Simulation summary

DFT-r2SCAN predicts that KAg3Zn2Cl8 (No. 215) has a unit cell volume of 1356 Å³ and a number of atoms in the cell of 56.
rev-vdW-DF2 gives Hf2GeSb3 (No. 115) a unit cell volume of 133.7 Å³ and a number of formula units Z of 1.
SevenNet-l3i5 (machine-learned potential) predicts that TiCu2Ni3 (No. 44) has a unit cell volume (Z = 2) of 146.4 Å³.
r2SCAN+rVV10 gives LiTlSe2 (No. 119) a unit cell volume of 198.7 Å³ and a number of atoms in the cell of 8.
r2SCAN0 predicts that NaHoF4 (No. 88) has a unit cell volume of 303.1 Å³ and a number of atoms in the cell of 24.
PET-OMAD-S (machine-learned potential) gives Hf3TiAl2C2 (No. 164) a unit cell volume of 250.1 Å³, a number of formula units Z of 2 and a volume per atom of 15.63 Å³.
PBE+U gives Na2MnInF7 (No. 46) a unit cell volume of 661.8 Å³ and a number of formula units Z of 4.
AM05+U predicts that YFe2C2 (No. 139) has a unit cell volume (Z = 2) of 109.3 Å³.
SevenNet-0 (machine-learned potential) gives CsRbSnBr2Cl4 (No. 119) a unit cell volume of 630.3 Å³ and a number of formula units Z of 2.
DFT-PBEsol predicts that CrPd5Au6 (No. 71) (remark: not the ground state) has a unit cell volume (Z = 2) of 376.2 Å³.
r2SCAN+rVV10 gives Bi2Sn3Se6 (No. 12) a unit cell volume of 626.8 Å³ and a number of formula units Z of 2.
DFT-r2SCAN predicts that CuMg2InS4 (No. 31) has a unit cell volume (Z = 2) of 351.7 Å³ and a volume per atom of 21.98 Å³.
DFT (LDA) gives TaSiP (No. 129) a unit cell volume of 87.93 Å³ and a number of atoms in the cell of 6.
rSCAN gives AgLiTa2O6 (No. 65) a unit cell volume of 236.0 Å³ and a number of atoms in the cell of 20.
rev-vdW-DF2 predicts that VWSe2Te2 (No. 187) has a unit cell volume (Z = 1) of 135.0 Å³.
PET-OMat-S (machine-learned potential) gives β-CuCl a unit cell volume of 78.83 Å³ and a number of formula units Z of 2.